First-principles data

zinc-blende Sn0.5Ge0.5
functional: PBE+D3(BJ)
cell volume (8 atoms): 233.3 Å³

MoSiAs in P4/nmm
functional: r²SCAN
volume of the unit cell: 92.17 Å³
number of atoms in the cell: 6